Computed values

Q: What does PBEsol give for FePt2Ti (space group Fmmm)?
A: The volume of the conventional unit cell is 224.3 Å³ and the number of formula units Z is 4.

Task: estimate the PBEsol result for cubic zinc telluride.
Answer: unit cell volume 223.0 Å³ and number of formula units Z 4

Task: estimate the PBE result for MnNa2Sb2Zn (space group P-4m2).
Answer: unit-cell volume 147.0 Å³ and number of atoms in the cell 6

Task: estimate the PET-OMAD-S+D3(BJ) (machine-learned potential) result for Al8AsSb7 (space group Fmm2).
Answer: cell volume V 1752 Å³ and number of formula units Z 4

Task: estimate the HSE06 result for O5Sc2V (space group P1).
Answer: unit cell volume (40 atoms) 438.8 Å³

Q: What does PBE+D3(BJ) give for C3GeSn4 (space group Amm2)?
A: The cell volume V is 310.2 Å³ and the number of atoms in the cell is 16.

Q: What does PBEsol give for S3SnZr (space group Pnma)?
A: The volume of the conventional unit cell is 462.2 Å³ and the number of formula units Z is 4.

Q: What does MACE-MPA-0 (machine-learned potential) give for MgO8W2Zn (space group P2)?
A: The unit cell volume is 138.7 Å³ and the number of formula units Z is 1.

Q: What does rVV10 give for NiPtS4 (space group P2/m)?
A: The unit cell volume is 106.1 Å³, the number of atoms in the cell is 6 and the volume per atom is 17.68 Å³.

Task: estimate the r2SCAN result for Ge2NiPd2W (space group P-4m2).
Answer: unit cell volume 89.40 Å³ and number of formula units Z 1

Task: estimate the r2SCAN result for Ca8AuZn2 (space group Cm).
Answer: cell volume V 746.5 Å³, number of atoms in the cell 22 and volume per atom 33.93 Å³

Q: What does r2SCAN+rVV10 give for AuBiIn (space group R-3m)?
A: The unit cell volume (hexagonal axes) is 465.3 Å³ and the number of formula units Z is 6.

Q: What does PBEsol give for niobium(II) oxide (NbO) (space group P4/nmm)?
A: The volume of the conventional unit cell is 45.45 Å³, the number of atoms in the cell is 4 and the volume per atom is 11.36 Å³.

Task: estimate the r2SCAN result for Dy3Er3Pb2B2 (space group Pmmm).
Answer: cell volume 248.8 Å³, number of atoms in the cell 10 and volume per atom 24.88 Å³

Task: estimate the r2SCAN+rVV10 result for HfInPd2 (space group Fm-3m).
Answer: volume of the unit cell (Z = 4) 277.1 Å³

Q: What does r2SCAN+rVV10 give for 1T-tantalum(IV) sulfide?
A: The unit cell volume is 58.53 Å³ and the number of atoms in the cell is 3.